r2SCAN+DMFT at 600 K with a fixed double counting predicts that Ti6GaC3 in P21/m has a smaller of the magnetic-ion shares of the valence and conduction band edge states in DMFT, taken as 0 when no gap exists or a wide band sets it of 0.00 % and an electronic heat capacity coefficient by DMFT of 15.4 mJ/(mol K²).
r2SCAN+rVV10 gives MgBi2 in C2/m a convex hull distance ΔE_hull of 125 meV per atom, an energy of cohesion of 2.35 eV/atom, an electronic density of states at the Fermi level N(EF) of 0.40 per eV per atom, a γ_bare of 2.85 mJ/(mol K²), a crystallographic density Dx of 8.55 g/cm3 and a DFT+SOC formation energy of -0.033 eV/atom.
r2SCAN predicts that Ba2Rh4Si5 in Cmcm has a convex hull distance ΔE_hull of 65 meV per atom, an energy of cohesion of 5.28 eV/atom, an electronic density of states at the Fermi level N(EF) of 0.18 per eV per atom, a γ_bare of 4.7 mJ/(mol K²) and a crystallographic density Dx of 6.59 g/cm3.
PBEsol, harmonic, at constant volume predicts that Sc2Au in Pnma (element: Au) has a harmonic lattice specific heat at 298 K computed with the PBEsol functional of 71.1 J/(mol K).